Computed values

GaGe$_2$Sb [I-42d], interstitial hydrogen atom
functional: r2SCAN+rVV10, against HSE06's band edges
depth of the deepest CTL from the closest band edge: 0.16 eV
donor transition level below the conduction band minimum: 0.25 eV
energy of the defect's acceptor level (E$_{VBM}$ = 0): 0.16 eV
formation energy of H_i⁺ at the VBM: 1.55 eV

kesterite SnBeCu$_2$Se$_4$, interstitial hydrogen atom
functional: r2SCAN+rVV10, against HSE06's band edges
depth of the deepest CTL from the closest band edge: 0.21 eV
donor transition level below the conduction band minimum: 0.21 eV
energy of the defect's acceptor level (E$_{VBM}$ = 0): 1.02 eV
formation energy of H_i⁺ at the VBM: 1.10 eV

SnCa$_4$Se$_2$S$_3$ [P4/nmm], interstitial hydrogen atom
functional: a hydrogen-like model (on r2SCAN's band mass)
remark: a hydrogen-like estimate
depth of the deepest CTL from the closest band edge: 0.00 eV
energy of the defect's acceptor level (E$_{VBM}$ = 0): 0.00 eV

Y4C7 [P21/c], interstitial Fe
functional: r2SCAN, against HSE06's band edges
depth of the deepest CTL from the closest band edge: 0.15 eV

Ta3N5 [Cmcm], interstitial Si
functional: r2SCAN, against HSE06's band edges
depth of the deepest CTL from the closest band edge: 0.10 eV